Within r2SCAN, trigonal NbTi3La3Ba2O15 [P3c1] is found to have a conduction-band density-of-states effective mass of 7.3 m_0, an effective density of states at the conduction band edge at 300 K of 5e+20 per cm³, an energy of the next conduction band above the lowest one of 0.00 eV, a hole effective mass mh* of 3.0 m_0, a hole DOS mass mdh of 3.4 m_0 and a valence band effective density of states Nv at 300 K of 1.6e+20 per cm³.
Within r2SCAN+rVV10, triclinic C12H14Cl4N2O2U [P-1] is found to have a mh* at 25° from [1−10] of 2.8 m_0, a hole mass mh at 17° off the b-axis of 9.2 m_0 and a m* of holes at 5° from the normal to (001) of 13 m_0.